According to SevenNet-l3i5+D3(BJ) (machine-learned potential), Mg2Cd3S5 (space group Imm2) has a volume of the unit cell (20 atoms) of 479.2 Å³ and a volume per atom of 23.96 Å³.

According to HSE06, the magnesium beryllium lead phosphide MgBePb2P4 (space group I-4, No. 82) has a unit-cell volume (16 atoms) of 371.6 Å³ and a volume per atom of 23.23 Å³.

According to PET-OMAD-S (machine-learned potential), gamma-TiCu (space group P4/nmm) has a volume of the unit cell of 55.27 Å³, a number of formula units Z of 2 and a volume per atom of 13.82 Å³.

According to EAM (force field), WAu5 intermetallic (space group R32, No. 155) has a volume of the conventional unit cell (hexagonal axes, 18 atoms) of 311.8 Å³.

At the PBEsol level, Sc5Co4In intermetallic (space group P4/mmm, No. 123) shows a cell volume V of 160.1 Å³ and a number of formula units Z of 1.

According to PBEsol, Mn8B3C (space group P422, No. 89) has a unit-cell volume of 100.9 Å³, a number of atoms in the cell of 12 and a volume per atom of 8.405 Å³.

At the PBEsol level, IrAlS (space group Pmn21) shows a cell volume (6 atoms) of 95.74 Å³.

At the PBE level, Hg5In5As6Se4 (space group C2, No. 5) shows a cell volume V of 1203 Å³, a number of atoms in the cell of 40 and a volume per atom of 30.08 Å³.

At the bond-order (force field) level, zincblende gallium arsenide shows a unit cell volume (8 atoms) of 181.7 Å³.

According to optB86b-vdW, AsP (space group R3m) has a unit cell volume (hexagonal axes, Z = 3) of 115.4 Å³ and a volume per atom of 19.23 Å³.

At the PBEsol level, the lead tin telluride PbSnTe2 (space group Pmm2, No. 25) shows a volume of the conventional unit cell of 385.0 Å³ and a number of atoms in the cell of 12.

According to PET-OMat-S (machine-learned potential), VOs intermetallic (space group Pm-3m, No. 221) has a cell volume V of 27.61 Å³, a number of formula units Z of 1 and a volume per atom of 13.80 Å³.